HSE06+BSE run on MgNiO3 in R-3, (0001) surface, 4.5 Å thick layer finished: binding energy Eb of the lowest-energy direct exciton = 1.653 eV, energy of the first bright exciton = 2.371 eV
DFT (PBEsol) run on Ca4BiTe2Br in Cmme finished: calculated band gap Eg = 0.21 eV
r²SCAN+U run on Sr2CoTeO6 in P21/c, neutral O vacancy, site 4e at 0.2 0.01 0.26, O-rich finished: ΔM_tot = 0.0 μ_B
HSE06 hybrid DFT run on cristobalite-type AlPO4 in I-4, +2.25% uniaxial strain along [100] (remark: doubtful: two programs disagree under PBEsol) finished: avg. NN distance rNN = 1.554 angstrom, longest center-to-vertex distance in the P coordination polyhedron = 1.519 angstrom
r2SCAN meta-GGA run on Ca2AlGeAs in P21/m finished: nearest-neighbour Al–As distance = 2.53 angstrom, nearest-neighbour Al–Ge distance = 2.58 angstrom, nearest-neighbour Ca–As distance = 2.92 angstrom
DFT (PBEsol) run on Hg3ZnS4 in Amm2, pressure: 2 GPa finished: minimum optical phonon frequency ω_min at the Γ point (imaginary modes negative) = 13.01 cm⁻¹
HSE06 hybrid DFT run on CsSnH in Ama2 finished: minimum optical phonon frequency ω_min at the Γ point (imaginary modes negative) = 32.88 cm⁻¹
r2SCAN meta-GGA run on SrNi2In in R3m finished: saturation magnetisation μ_0M_s = 0.090 T, DOS spin polarization at EF = -18 %